| compound | space group | method | result |
|---|---|---|---|
| C₄H₄Br₂O₄ | P2₁/c, monoclinic | r2SCAN+SOC | VB spin splitting 0.00 meV; VB spin-splitting coefficient α 0.00 eV Å; energy separation of the spin-split conduction bands 0.00 meV; SOC-induced spin-splitting parameter α (conduction band) 0.00 eV Å |
| LaYIn₂Se₄ | P2/m, monoclinic | r2SCAN+rVV10 | average phonon frequency of the La atoms 111 cm⁻¹; average phonon frequency of the Y atoms 136 cm⁻¹; average phonon frequency of the In atoms 51 cm⁻¹; average phonon frequency of the Se atoms 117 cm⁻¹ |